DFT results

Crystal, Space group, Functional, Lowest Γ-point phonon frequency excluding acoustic modes (imaginary reported as negative) [cm^-1], Average electronic part of the relative permittivity, Orientationally averaged refractive index in the long-wavelength limit, Birefringence (ne − no)
BiLaO6Zr, P312, DFT (PBEsol), 74.42, 4.972, 2.230, -0.283